DFT results

When Zn2Rh4ZrMg (P4/mmm) is calculated with r²SCAN, the wavelength (dip in reflectance) is 740 nm and the reflectance (dip in reflectance) is 51 %. When AlRu2B2 (I4/mmm) is calculated with r²SCAN, the wavelength (dip in reflectance) is 720 nm and the reflectance (dip in reflectance) is 23 %. We ran r²SCAN on BiPdMg2 (Pmma) and found that its wavelength (dip in reflectance) is 480 nm and its reflectance (dip in reflectance) is 56 %. When IrCa2 (I4/mcm) is calculated with r²SCAN, the wavelength (dip in reflectance) is 470 nm and the reflectance (dip in reflectance) is 39 %. When Zn4PdCa2Ge3 (P-4m2) is calculated with r²SCAN, the wavelength (dip in reflectance) is 720 nm and the reflectance (dip in reflectance) is 40 %. We ran r²SCAN on Al2TbSi2 (P-3m1) and found that its wavelength (dip in reflectance) is 600 nm and its reflectance (dip in reflectance) is 45 %. We ran r²SCAN+rVV10 on LaCaTe2 (P63/mmc) and found that its wavelength (dip in reflectance) is 670 nm and its reflectance (dip in reflectance) is 15 %. We ran r²SCAN on RuSmGe (Pnma) and found that its wavelength (dip in reflectance) is 550 nm and its reflectance (dip in reflectance) is 43 %. When CaAuGa (P-6m2) is calculated with r²SCAN, the wavelength (dip in reflectance) is 530 nm and the reflectance (dip in reflectance) is 49 %. When MgIn (Pmma) is calculated with r²SCAN, the wavelength (dip in reflectance) is 660 nm and the reflectance (dip in reflectance) is 76 %. We ran r²SCAN on Zn23Er6 (Fm-3m) and found that its wavelength (dip in reflectance) is 480 nm and its reflectance (dip in reflectance) is 56 %. We ran r²SCAN on AgZrSnS4 (Imma) and found that its wavelength (dip in reflectance) is 580 nm and its reflectance (dip in reflectance) is 24 %.